First-principles data

Calculations on AlBSb2 in R3m with DFT-PBE yield a unit cell volume (hexagonal axes, Z = 3) of 290.7 Å³.
With DFT-PBEsol, we obtain for Zn5S4Te in I-4m2 a cell volume (20 atoms) of 415.6 Å³ and a volume per atom of 20.78 Å³.
Calculations on Zr3V3C4 in P3m1, No. 156 with DFT-PBEsol yield a volume of the conventional unit cell (10 atoms) of 129.0 Å³ and a volume per atom of 12.90 Å³.
Calculations on Sr2TiRuO6 in I4/m, No. 87 with DFT-PBEsol yield a unit-cell volume of 235.7 Å³ and a number of atoms in the cell of 20.